Crystal & Symmetry & Theory & Result \\
\hline
triclinic NbV$_7$O$_{20}$ & P1, #1 & r2SCAN & conventional cell volume (28 atoms) 418.9 Å³ \\
HfSnO4 & P-4m2 & rev-vdW-DF2 & conventional cell volume 68.43 Å³; number of atoms in the cell 6 \\
Ba5Al2Si7 & C2/m & r2SCAN & conventional cell volume (56 atoms) 1575 Å³ \\
CuAlO2 & P41212 & r2SCAN & conventional cell volume (Z = 4) 188.2 Å³ \\
trigonal HfV$_2$SiC$_4$ & P3m1, #156 & PET-OMAD-S (machine-learned potential) & conventional cell volume (8 atoms) 94.84 Å³; volume per atom 11.85 Å³ \\
monoclinic Na$_2$HOBr & P2$_1$/m, #11 & PBEsol & conventional cell volume (Z = 2) 165.0 Å³; volume per atom 16.50 Å³ \\
CaRhZn & Imma & r2SCAN+SOC & conventional cell volume (12 atoms) 215.0 Å³ \\
Hg2Cd4SeTe5 & P3m1 & r2SCAN & conventional cell volume (Z = 1) 412.1 Å³ \\
cubic ZrNbV$_4$ & F-43m, #216 & optB88-vdW & conventional cell volume 376.9 Å³; number of formula units Z 4 \\
tetragonal Rb$_2$PdH$_2$ & I4/mmm, #139 & HSE06 & conventional cell volume 242.9 Å³; number of formula units Z 2 \\
tetragonal TiCoCu$_2$ & P4mm, #99 & PET-OMAD-S (machine-learned potential) & conventional cell volume 48.43 Å³; number of formula units Z 1; volume per atom 12.11 Å³ \\
cubic zirconium nitride fluoride & F-43m, #216 & r2SCAN & conventional cell volume (12 atoms) 139.0 Å³; volume per atom 11.58 Å³ \\
BeAu2 & I4/mmm & LDA & conventional cell volume 83.08 Å³; number of formula units Z 2 \\
CaBeAs2 & P21/m & r2SCAN & conventional cell volume 153.4 Å³; number of atoms in the cell 8 \\
tetragonal BeSi$_2$P$_2$ & I4$_1$/amd, #141 & r2SCAN & conventional cell volume 348.2 Å³; number of formula units Z 4 \\
D019 trititanium aluminide & - & EAM (force field) & conventional cell volume 137.6 Å³; number of atoms in the cell 8; volume per atom 17.20 Å³ \\
orthorhombic MoHfTaC$_3$ & Imm2, #44 & PBEsol & conventional cell volume 132.4 Å³; number of atoms in the cell 12 \\
hexagonal Zr$_6$MnIn$_2$ & P-62m, #189 & r2SCAN & conventional cell volume (Z = 1) 199.2 Å³ \\
trigonal CrMoF$_6$ & P321, #150 & r2SCAN+U & conventional cell volume (Z = 2) 208.0 Å³ \\
orthorhombic Mg$_4$SnTe$_5$ & Immm, #71 & PET-OMAD-S (machine-learned potential) & conventional cell volume 534.1 Å³; number of atoms in the cell 20 \\
cubic Mg$_4$Te$_3$Se & P-43m, #215 & r2SCAN & conventional cell volume 253.4 Å³; number of formula units Z 1 \\
tetragonal RbAgCuS$_2$ & I-4m2, #119 & r2SCAN & conventional cell volume 223.5 Å³; number of formula units Z 2 \\
orthorhombic K$_2$Ag$_2$TiS$_4$ & C222, #21 & PET-MAD-S 1.6 (machine-learned potential) & conventional cell volume (Z = 2) 456.1 Å³ \\
orthorhombic Ti$_6$C & Cmmm, #65 & r2SCAN & conventional cell volume (14 atoms) 218.0 Å³ \\
hexagonal NaTlIn$_2$C$_2$ & P-6m2, #187 & r2SCAN & conventional cell volume (6 atoms) 121.5 Å³; volume per atom 20.25 Å³ \\
tetragonal Y$_3$Ga$_2$ & I4/mcm, #140 & r2SCAN & conventional cell volume (80 atoms) 2018 Å³ \\
monoclinic Cu$_4$AgSn & C2, #5 & HSE12s & conventional cell volume (Z = 2) 177.3 Å³ \\
triclinic Ca$_8$Ge$_7$AsO$_{24}$ & P-1, #2 & PBEsol & conventional cell volume (Z = 1) 421.6 Å³; volume per atom 10.54 Å³ \\
orthorhombic AgAl & Pmmn, #59 & r2SCAN & conventional cell volume (Z = 2) 65.40 Å³ \\
tetragonal BaRu$_2$SiP & I4mm, #107 & PBEsol & conventional cell volume (10 atoms) 192.8 Å³ \\
Ti5MoMn6 & Immm & PET-OMat-S (machine-learned potential) & conventional cell volume 317.1 Å³; number of atoms in the cell 24 \\
Sr3GeS & Pm-3m & BEEF-vdW & conventional cell volume 181.1 Å³; number of formula units Z 1 \\